DFT results

- Mg<sub>5</sub>La<sub>3</sub>Ca in P6<sub>3</sub>/mmc: r²SCAN unit cell volume 552.1 Å³, number of formula units Z 2
- SnPd<sub>2</sub>Au<sub>2</sub>Sb in R3m: r2SCAN+SOC unit cell volume (hexagonal axes) 375.9 Å³, number of atoms in the cell 18